r2SCAN meta-GGA predicts that Ca3Ta3WN8 (space group R-3m) has a Ta 5d orbital occupancy per atom of 2.8, a centroid of the occupied Ta 5d PDOS (E$_F$ = 0) of -5.09 eV, a W 5d orbital occupancy per atom of 3.7, a centroid of the occupied W 5d PDOS (E$_F$ = 0) of -5.09 eV, a N 2p orbital occupancy per atom of 4.3 and a centroid of the occupied N 2p PDOS (E$_F$ = 0) of -4.64 eV.
r²SCAN+rVV10 gives C$_{10}$H$_{24}$BrN$_2$NaO$_5$ (space group C2, monoclinic) a B/G ratio of 2.87, a speed of longitudinal sound waves of 4.18 km/s, a transverse speed of sound of 2.04 km/s, a mean sound speed of 2.29 km/s, a Debye temperature T$_D$ of 335 K and a minimum lattice thermal conductivity of 1.1 W/m·K.
PET-OMAD-S (machine-learned potential) predicts that WVSiGe (space group Pmm2, orthorhombic) has an enthalpy of formation of -0.1 eV/atom.
r²SCAN+rVV10 gives the (010) surface of Nb5Cr (space group Cmmm) (6.7 Å film) a workfunction of 4.7 eV.